Calculated properties

(101)-oriented ZrCuGe2 surface in #129
functional: DFT (r2SCAN)
surface energy σ: 1.66 J m-2

film of pyrochlore lanthanum stannate (100) on tetragonal thallium tetrafluoroaluminate (001)
functional: r2SCAN+rVV10 with HSE06 band edges
valence band offset ΔE_v (positive if lower in TlAlF4): 1.10 eV
conduction band offset ΔE_c (positive if lower in TlAlF4): 0.27 eV

TiO(CO3) in #19
functional: r2SCAN+rVV10
ΔH_f: -2.35 eV/atom

CrFe2GaN in #12
functional: DFT (r2SCAN)
elastic stiffness constant C44: 66.0 GPa
elastic stiffness constant C55: 73.7 GPa
elastic stiffness constant C66: 75.4 GPa
elastic stiffness constant C15: -0.8 GPa
elastic stiffness constant C25: 1.0 GPa
elastic stiffness constant C35: -2.9 GPa

ordered K0.5Li0.5NpTe2 in #63
functional: r2SCAN+rVV10
shortest Li–Te bond length: 2.71 Å
shortest Np–Te bond length: 3.15 Å
shortest K–Te bond length: 3.47 Å

La3SbSe2 in #164
functional: r2SCAN+rVV10
unscreened free-electron (Drude) plasma energy: 3.49 eV
minimum principal-axis bare plasma energy ħω_p,min: 3.29 eV
position of the lowest plasmon resonance: 1.46 eV
transparency window width above the plasmon energy: 0.00 eV
α_s (opaque sample): 58 %
daylight transmittance of a 10 nm film: 59 %

TiNbZn2 in #123, uniaxial [100] strain of +2%
functional: rev-vdW-DF2
volume per atom: 15.7 A^3/atom

Zr2V4Zn3C3 in #15
functional: DFT (r2SCAN)
mean atoms-in-molecules (AIM) charge on Zr: 1.63 e
mean atoms-in-molecules (AIM) charge on V: 1.15 e
mean atoms-in-molecules (AIM) charge on Zn: -0.74 e
mean atoms-in-molecules (AIM) charge on C: -1.89 e

FrTl(SeO4)2 in #148
functional: DFT (r2SCAN)
hole effective mass m_h* in the (001) plane: 6.2 mₑ
effective hole mass along the crystallographic c axis: 4.9 mₑ

LaAl6 in #125
functional: DFT (r2SCAN)
wavelength of the reflectance dip: 640 nm
reflectance at the dip minimum: 63 %

LaZnGeO in #129
functional: DFT (r2SCAN)
elastic stiffness constant C11: 149 GPa
elastic stiffness constant C12: 42.2 GPa
elastic stiffness constant C13: 52.2 GPa
elastic stiffness constant C33: 65.9 GPa
elastic stiffness constant C44: 36.2 GPa
elastic stiffness constant C66: 48.4 GPa

MnGaB in #65
functional: DFT (r2SCAN)
phonon cut-off frequency ν_max: 914 cm-1
⟨ω_ph⟩: 323 cm-1
Debye temperature from the mean phonon frequency: 619 K
largest frequency gap in the phonon band structure: 134 cm-1
zero-point energy (ZPE): 60.0 meV/atom
c_v at 298 K: 0.440 J/g·K